DFT results

Calculations on cubic F6 Ni3 O6 Sb4 in I-43m with r²SCAN+U yield a unit cell volume (Z = 2) of 532.4 Å³.
Calculations on cubic aluminum antimonide in F-43m with HSEsol yield a unit cell volume of 230.5 Å³ and a number of formula units Z of 4.
With PBEsol, we obtain for LiPb in Pmmn a unit-cell volume of 92.22 Å³, a number of formula units Z of 2 and a volume per atom of 23.06 Å³.
With PBE, we obtain for tetragonal S5 Sb1 Ta1 in I4mm a volume of the conventional unit cell (14 atoms) of 526.0 Å³.
Calculations on trigonal K1 S1 Tl1 in P3m1 with SCAN+rVV10 yield a unit cell volume of 92.34 Å³, a number of formula units Z of 1 and a volume per atom of 30.78 Å³.
Calculations on monoclinic Ag1 Ta3 W4 in Pm with EAM (force field) yield a cell volume (Z = 1) of 135.9 Å³ and a volume per atom of 16.98 Å³.
Calculations on hcp silver in P6_3/mmc with EAM (force field) yield a volume of the unit cell of 34.43 Å³, a number of atoms in the cell of 2 and a volume per atom of 17.21 Å³.
With PBEsol, we obtain for orthorhombic Hf1 Mo1 Ta1 W1 in Cmm2 a unit cell volume of 136.5 Å³ and a number of formula units Z of 2.